First-principles data

At the a thermal average over PBEsol's bands (fitted to HSE06's) level, barium trisulfide (No. 113) shows a HSE06 conductivity effective mass of electrons of 0.738 m_0.